Computed values

Crystal & Space group & Method & Tc with μ* = 0.10 [K] & Tc with μ* = 0.16 [K] \\
\hline
Ga$_2$La$_5$Ru$_3$ & I2$_1$3 & r2SCAN meta-GGA & 4.6 & 2.6 \\